[DFT-r2SCAN] C5 Ta6 (C2/m, No. 12): elastic tensor component C11 = 508 GPa, elastic tensor component C12 = 160 GPa, elastic tensor component C13 = 174 GPa, elastic tensor component C22 = 513 GPa, elastic tensor component C23 = 191 GPa, elastic tensor component C33 = 501 GPa
[DFT-r2SCAN] Ag1 B1 S2 (I4̄2d, No. 122): elastic tensor component C11 = 151 GPa, elastic tensor component C12 = 80.4 GPa, elastic tensor component C13 = 82.0 GPa, elastic tensor component C33 = 109 GPa, elastic tensor component C44 = 20.3 GPa, elastic tensor component C66 = 43.8 GPa
[DFT-r2SCAN] Na3Li3In2F12 (Ia-3d): elastic tensor component C11 = 75.7 GPa, elastic tensor component C12 = 28.1 GPa, elastic tensor component C44 = 19.0 GPa
[DFT-r2SCAN] Bi1 Rh1 Te1 (P2₁3, No. 198): elastic tensor component C11 = 204 GPa, elastic tensor component C12 = 52.6 GPa, elastic tensor component C44 = 50.4 GPa
[DFT-r2SCAN] Ag2 In1 Pr1 (Fm3̄m, No. 225): elastic tensor component C11 = 99.0 GPa, elastic tensor component C12 = 66.1 GPa, elastic tensor component C44 = 29.1 GPa
[DFT-r2SCAN] ordered YAgSe₁.₅S₀.₅ (Cm, No. 8): elastic tensor component C11 = 116 GPa, elastic tensor component C12 = 29.8 GPa, elastic tensor component C13 = 43.1 GPa, elastic tensor component C22 = 115 GPa, elastic tensor component C23 = 47.0 GPa, elastic tensor component C33 = 86.5 GPa
[DFT-r2SCAN] BaY2MgO5 (Immm): elastic tensor component C44 = 60.9 GPa, elastic tensor component C55 = 121 GPa, elastic tensor component C66 = 51.2 GPa
[r2SCAN+rVV10] C₁₀H₈Br₂CuN₂ (C2/c, No. 15): elastic tensor component C11 = 17.9 GPa, elastic tensor component C12 = 6.4 GPa, elastic tensor component C13 = 17.4 GPa, elastic tensor component C22 = 52.7 GPa, elastic tensor component C23 = 5.2 GPa, elastic tensor component C33 = 24.7 GPa
[DFT-r2SCAN] Cu1 Ge2 Ir1 La1 (I4̄m2, No. 119): elastic tensor component C11 = 188 GPa, elastic tensor component C12 = 66.0 GPa, elastic tensor component C13 = 94.4 GPa, elastic tensor component C33 = 158 GPa, elastic tensor component C44 = 54.9 GPa, elastic tensor component C66 = 18.9 GPa
[DFT-r2SCAN] PuRuB2 (Pnma): elastic tensor component C44 = 142 GPa, elastic tensor component C55 = 110 GPa, elastic tensor component C66 = 119 GPa
[DFT-r2SCAN] CoNiIr (Imm2): elastic tensor component C11 = 425 GPa, elastic tensor component C12 = 182 GPa, elastic tensor component C13 = 98.5 GPa, elastic tensor component C22 = 334 GPa, elastic tensor component C23 = 201 GPa, elastic tensor component C33 = 442 GPa
[DFT-r2SCAN] Cr1 O6 Y2 (C2/c, No. 15): elastic tensor component C44 = 74.6 GPa, elastic tensor component C55 = 37.1 GPa, elastic tensor component C66 = 25.5 GPa, elastic tensor component C15 = -19.4 GPa, elastic tensor component C25 = 16.4 GPa, elastic tensor component C35 = 12.7 GPa
[DFT-r2SCAN] Y3PdIn2Al3 (P-62m): elastic tensor component C11 = 144 GPa, elastic tensor component C12 = 46.9 GPa, elastic tensor component C13 = 55.1 GPa, elastic tensor component C33 = 151 GPa, elastic tensor component C44 = 77.9 GPa
[DFT-r2SCAN] pyrochlore La₂Ti₂O₇ (Fd3̄m, No. 227): elastic tensor component C11 = 303 GPa, elastic tensor component C12 = 132 GPa, elastic tensor component C44 = 101 GPa
[DFT-r2SCAN] antiperovskite Mn₃IrN: elastic tensor component C11 = 323 GPa, elastic tensor component C12 = 99.6 GPa, elastic tensor component C44 = 101 GPa
[DFT-r2SCAN] Ga2 Ni3 Pt1 Y2 (P3m1, No. 156): elastic tensor component C11 = 195 GPa, elastic tensor component C12 = 98.1 GPa, elastic tensor component C13 = 62.6 GPa, elastic tensor component C33 = 125 GPa, elastic tensor component C44 = 36.9 GPa, elastic tensor component C14 = 2.9 GPa